Calculated properties

Task: estimate the DFT-r2SCAN result for Fe3Te4 in I-42m (remark: the magnetic order is undecided).
Answer: net moment 4.00 μB/formula unit

Task: estimate the DFT-r2SCAN result for monoclinic Y2TcRuBeB3 in Pc.
Answer: net moment 0.00 μB/formula unit